Crystal  Space group  Method  Result  expt.
Zr<sub>3</sub>ZnS  Cmcm, No. 63  r2SCAN  energy above the convex hull 8 meV per atom; cohesive energy of the solid 5.18 eV/atom; DOS at E<sub>F</sub> 0.86 per eV per atom; band value of the electronic specific heat coefficient 10.10 mJ/(mol K²); density ρ 6.26 g/cm^3  -
Ti<sub>4</sub>CoGa<sub>3</sub>  Pmm2, No. 25  r2SCAN  energy above the convex hull 91 meV per atom; cohesive energy of the solid 4.42 eV/atom; DOS at E<sub>F</sub> 0.67 per eV per atom; band value of the electronic specific heat coefficient 12.64 mJ/(mol K²); density ρ 6.22 g/cm^3  -
Y<sub>2</sub>IrPd<sub>3</sub>Ge<sub>4</sub>  P4mm, No. 99  r2SCAN  energy above the convex hull 29 meV per atom; cohesive energy of the solid 5.13 eV/atom; DOS at E<sub>F</sub> 0.48 per eV per atom; band value of the electronic specific heat coefficient 11.3 mJ/(mol K²); density ρ 8.94 g/cm^3; ΔE<sub>f</sub> with SOC -0.808 eV/atom  -
CaIr<sub>4</sub>Zn<sub>8</sub>  I4/mmm, No. 139  r2SCAN  energy above the convex hull 0.0 meV per atom; cohesive energy of the solid 3.62 eV/atom; DOS at E<sub>F</sub> 0.33 per eV per atom; band value of the electronic specific heat coefficient 10.0 mJ/(mol K²); density ρ 10.86 g/cm^3; ΔE<sub>f</sub> with SOC -0.351 eV/atom  -
Nb<sub>3</sub>WRe  Cmcm, No. 63  r2SCAN  energy above the convex hull 4 meV per atom; cohesive energy of the solid 7.16 eV/atom; DOS at E<sub>F</sub> 0.53 per eV per atom; band value of the electronic specific heat coefficient 6.20 mJ/(mol K²); density ρ 12.84 g/cm^3; ΔE<sub>f</sub> with SOC -0.180 eV/atom  -
Mg2RuSi2  C2/m  r2SCAN  energy above the convex hull 30 meV per atom; cohesive energy of the solid 4.18 eV/atom; DOS at E<sub>F</sub> 0.36 per eV per atom; band value of the electronic specific heat coefficient 4.25 mJ/(mol K²); density ρ 4.07 g/cm^3  -
Ca3Ir2Ga2  Pbcm  r2SCAN  energy above the convex hull 0.0 meV per atom; cohesive energy of the solid 4.39 eV/atom; DOS at E<sub>F</sub> 0.38 per eV per atom; band value of the electronic specific heat coefficient 6.30 mJ/(mol K²); density ρ 6.93 g/cm^3; ΔE<sub>f</sub> with SOC -0.633 eV/atom  -
UOs<sub>2</sub>  P6<sub>3</sub>/mmc, No. 194  r2SCAN  energy above the convex hull 27 meV per atom; cohesive energy of the solid 7.39 eV/atom; DOS at E<sub>F</sub> 1.13 per eV per atom; band value of the electronic specific heat coefficient 8.01 mJ/(mol K²); density ρ 19.35 g/cm^3; ΔE<sub>f</sub> with SOC -0.235 eV/atom  UOs2 (MgCu2 type (C15), Fd-3m): density 19.42 g/cm³ (297 K, X-ray powder diffraction)
Mg<sub>2</sub>AuGa<sub>2</sub>  C2/m, No. 12  r2SCAN  energy above the convex hull 26 meV per atom; cohesive energy of the solid 2.82 eV/atom; DOS at E<sub>F</sub> 0.29 per eV per atom; band value of the electronic specific heat coefficient 3.45 mJ/(mol K²); density ρ 6.73 g/cm^3; ΔE<sub>f</sub> with SOC -0.330 eV/atom  -
Zr<sub>8</sub>Co<sub>3</sub>Zn  C222, No. 21  r2SCAN  energy above the convex hull 66 meV per atom; cohesive energy of the solid 5.24 eV/atom; DOS at E<sub>F</sub> 1.11 per eV per atom; band value of the electronic specific heat coefficient 31.3 mJ/(mol K²); density ρ 7.14 g/cm^3  -
Ca2Ag3Ga  Cm  r2SCAN  energy above the convex hull 23 meV per atom; cohesive energy of the solid 2.95 eV/atom; DOS at E<sub>F</sub> 0.55 per eV per atom; band value of the electronic specific heat coefficient 7.80 mJ/(mol K²); density ρ 5.83 g/cm^3  -
Sn3SbSe6  P21/m  r2SCAN+rVV10  energy above the convex hull 41 meV per atom; cohesive energy of the solid 3.31 eV/atom; DOS at E<sub>F</sub> 0.26 per eV per atom; band value of the electronic specific heat coefficient 6.2 mJ/(mol K²); density ρ 5.83 g/cm^3; ΔE<sub>f</sub> with SOC -0.366 eV/atom  -
Sr<sub>3</sub>Pt<sub>4</sub>Al<sub>4</sub>  Cmcm, No. 63  r2SCAN  energy above the convex hull 21 meV per atom; cohesive energy of the solid 4.84 eV/atom; DOS at E<sub>F</sub> 0.48 per eV per atom; band value of the electronic specific heat coefficient 12.5 mJ/(mol K²); density ρ 7.79 g/cm^3; ΔE<sub>f</sub> with SOC -0.961 eV/atom  -
Ti<sub>6</sub>Co<sub>5</sub>Rh  Immm, No. 71  r2SCAN  energy above the convex hull 1 meV per atom; cohesive energy of the solid 5.24 eV/atom; DOS at E<sub>F</sub> 0.64 per eV per atom; band value of the electronic specific heat coefficient 18.0 mJ/(mol K²); density ρ 6.96 g/cm^3  -
Ba2Rh5Si4  Fmmm  r2SCAN  energy above the convex hull 60 meV per atom; cohesive energy of the solid 5.39 eV/atom; DOS at E<sub>F</sub> 0.55 per eV per atom; band value of the electronic specific heat coefficient 14.3 mJ/(mol K²); density ρ 7.22 g/cm^3  -
CaMg<sub>4</sub>In<sub>5</sub>  P4/mmm, No. 123  r2SCAN  energy above the convex hull 59 meV per atom; cohesive energy of the solid 2.30 eV/atom; DOS at E<sub>F</sub> 0.35 per eV per atom; band value of the electronic specific heat coefficient 8.3 mJ/(mol K²); density ρ 4.94 g/cm^3  -
K<sub>3</sub>Au<sub>2</sub>  Immm, No. 71  r2SCAN  energy above the convex hull 6 meV per atom; cohesive energy of the solid 2.16 eV/atom; DOS at E<sub>F</sub> 0.34 per eV per atom; band value of the electronic specific heat coefficient 4.00 mJ/(mol K²); density ρ 4.90 g/cm^3; ΔE<sub>f</sub> with SOC -0.254 eV/atom  -
ZrPtZn<sub>2</sub>  Cmcm, No. 63  r2SCAN  energy above the convex hull 64 meV per atom; cohesive energy of the solid 4.22 eV/atom; DOS at E<sub>F</sub> 0.61 per eV per atom; band value of the electronic specific heat coefficient 5.72 mJ/(mol K²); density ρ 10.47 g/cm^3; ΔE<sub>f</sub> with SOC -0.641 eV/atom  -
Ti<sub>4</sub>PdAg  P4/mmm, No. 123  r2SCAN  energy above the convex hull 6 meV per atom; cohesive energy of the solid 4.53 eV/atom; DOS at E<sub>F</sub> 0.46 per eV per atom; band value of the electronic specific heat coefficient 6.54 mJ/(mol K²); density ρ 6.79 g/cm^3  -
monoclinic Rb5US6 (rubidium uranium sulfide)  C2/m, #12  r2SCAN+rVV10  energy above the convex hull 70 meV per atom; cohesive energy of the solid 3.75 eV/atom; DOS at E<sub>F</sub> 0.76 per eV per atom; band value of the electronic specific heat coefficient 21.6 mJ/(mol K²); density ρ 3.68 g/cm^3; ΔE<sub>f</sub> with SOC -1.383 eV/atom  -
HfZrBiAs  P-3m1, No. 164  r2SCAN  energy above the convex hull 1 meV per atom; cohesive energy of the solid 5.15 eV/atom; DOS at E<sub>F</sub> 0.26 per eV per atom; band value of the electronic specific heat coefficient 2.44 mJ/(mol K²); density ρ 10.1 g/cm^3; ΔE<sub>f</sub> with SOC -0.838 eV/atom  -
Ti3Sn  I4/mmm  r2SCAN  energy above the convex hull 27 meV per atom; DOS at E<sub>F</sub> 0.64 per eV per atom; band value of the electronic specific heat coefficient 6.08 mJ/(mol K²); density ρ 5.99 g/cm^3; ΔE<sub>f</sub> with SOC -0.317 eV/atom  Ti3Sn (P63/mmc): density 6 g/cm³
Mg<sub>2</sub>PtZn<sub>6</sub>  C2/m, No. 12  r2SCAN  energy above the convex hull 67 meV per atom; cohesive energy of the solid 2.25 eV/atom; DOS at E<sub>F</sub> 0.26 per eV per atom; band value of the electronic specific heat coefficient 5.58 mJ/(mol K²); density ρ 7.40 g/cm^3; ΔE<sub>f</sub> with SOC -0.255 eV/atom  -
LaMnRhP<sub>2</sub>  I-4m2, No. 119  r2SCAN  energy above the convex hull 70 meV per atom; cohesive energy of the solid 4.99 eV/atom; DOS at E<sub>F</sub> 0.55 per eV per atom; band value of the electronic specific heat coefficient 6.50 mJ/(mol K²); density ρ 6.67 g/cm^3  -